Computed values

CdZnSe2 in R3m
functional: r²SCAN+rVV10 with HSE06 band edges
p-type pinning level above the valence band edge: -0.30 eV
n-type Fermi-level limit below the conduction band edge: -0.50 eV

AgCoO$_{2}$ (silver cobaltite) in P6$_{3}$/mmc, No. 194
functional: r²SCAN with HSE06 band edges
p-type pinning level above the valence band edge: -0.61 eV
n-type Fermi-level limit below the conduction band edge: 0.41 eV

Sr$_{3}$TeS$_{2}$ in Immm, No. 71
functional: r²SCAN+rVV10 with HSE06 band edges
p-type pinning level above the valence band edge: -0.39 eV
n-type Fermi-level limit below the conduction band edge: -1.24 eV

TiFeRhAl in F$\bar{4}$3m, No. 216
functional: r²SCAN with HSE06 band edges
p-type pinning level above the valence band edge: 0.25 eV
n-type Fermi-level limit below the conduction band edge: 0.86 eV

wurtz-stannite copper cadmium tin sulphide
functional: r²SCAN with HSE06 band edges
p-type pinning level above the valence band edge: 0.21 eV
n-type Fermi-level limit below the conduction band edge: 0.21 eV

BaSrO$_{2}$ in R$\bar{3}$m, No. 166
functional: r²SCAN with HSE06 band edges
p-type pinning level above the valence band edge: 0.49 eV
n-type Fermi-level limit below the conduction band edge: -0.27 eV

HgBeS2 in I-42d
functional: r²SCAN with HSE06 band edges
p-type pinning level above the valence band edge: 0.08 eV
n-type Fermi-level limit below the conduction band edge: 0.49 eV

cubic dimagnesium silicide
functional: r²SCAN with HSE06 band edges
p-type pinning level above the valence band edge: -0.31 eV
n-type Fermi-level limit below the conduction band edge: -0.67 eV